Calculated properties

Within revTPSS, Pd2TiIn (Fm-3m) is found to have a spin moment per Ti atom of 0.00 μ_B.